First-principles data

Crystal; Theory; Remark; Result
Pt (111) on a RuO2 (110) substrate; r2SCAN+rVV10; -; "work of separation W_sep 1.77 J/m^2; W_ad (capped at 2γ_metal) 1.77 J/m^2; wetting angle 99 °; interfacial separation 1.68 Å"
CuZn (110) on a β-gallia-structured Al2O3 (100) substrate; r2SCAN+rVV10; this method failed a lab check: a work of adhesion's change between two substrates; "work of separation W_sep 0.45 J/m^2; W_ad (capped at 2γ_metal) 0.45 J/m^2; wetting angle 136 °"
Au (100)/ZnGa2Se4 (001) interface; r2SCAN+rVV10; this method failed a lab check: work of separation; work of separation W_sep 1.21 J/m^2
Ru (0001)/hexagonal MoTe2 (0001) interface; r2SCAN+rVV10; this method failed a lab check: work of separation; work of separation W_sep 1.60 J/m^2